First-principles data

SrYAgTe2Se (Cmcm) | HSE06 with spin–orbit coupling | undoped conductivity over relaxation time (a, 900 K) 0.0015 ×10¹⁸ per Ω m s | undoped conductivity over relaxation time (b, 900 K) 0.00089 ×10¹⁸ per Ω m s | undoped conductivity over relaxation time (c, 900 K) 0.00041 ×10¹⁸ per Ω m s
K2PdF5 (P4/mmm) | HSE06 hybrid DFT | calculated band gap 2.80 eV
SrZnBi2 (I4/mmm), (103) facet, Bi termination above Zn | r²SCAN+rVV10 | work function 3.54 eV
spinel LiTi2O4 (Fd-3m) | r²SCAN+rVV10 (remark: the same as without the splitting, since it is a metal in r²SCAN+rVV10) | highest phonon at Γ with LO-TO splitting 641 cm⁻¹
HfTe5 (Cmcm) | vdW-DF3-opt2 | density 6.84 g/cm³ | energy above competing phases -1 meV/atom | states at Fermi level 0.08 per eV per atom [expt.: density 6.806 g/cm³ (298 K, pycnometry)]
double perovskite Ca2ScSbO6 | r2SCAN meta-GGA | mean phonon frequency (Ca) 211 cm-1 | mean phonon frequency (Sc) 296 cm-1 | mean phonon frequency (Sb) 249 cm-1 | mean phonon frequency (O) 424 cm-1
NaTl2AgF6 (R3) | HSE06 hybrid DFT | calculated least direct gap 3.72 eV | calculated band gap with spin-orbit coupling 3.45 eV | calculated least direct gap with spin-orbit coupling 3.59 eV
YGa6 (P4/nbm) | r2SCAN meta-GGA | field gradient Vzz (Y) -2.23 ×10²¹ V/m² | field gradient's asymmetry (Y) 0.00
Ca2SiSe4 (Fd-3m) | r2SCAN meta-GGA | calculated band gap 0.48 eV
CsLaSiO4 (P21/m) | r2SCAN meta-GGA | r2SCAN gap without the coupling 5.27 eV
Au2ZnGe (Fm-3m) | SOGGA | lowest optical phonon at the zone centre (negative if imaginary) 71.25 cm⁻¹
LiGd2SiB3O10 (P21) | r2SCAN meta-GGA | largest atomic moment 6.87 μB | magnetisation 0.00 T | lead of parallel spins over the best other order -1 meV per magnetic atom